DFT-r2SCAN predicts that orthorhombic WNb2 (Cmme, orthorhombic) has an energy of formation of -0.02 eV/atom.
r2SCAN+rVV10 gives trigonal Re2LiCsO8 (P-3, trigonal) an energy of formation of -2.02 eV/atom.
DFT-r2SCAN gives trigonal Cr5Fe3S12 (P3, trigonal) an energy of formation of -0.82 eV/atom.
PET-MAD-S 1.6 (machine-learned potential) gives orthorhombic SnMg3Se2Te2 (Pmmm, orthorhombic) an energy of formation of -0.93 eV/atom.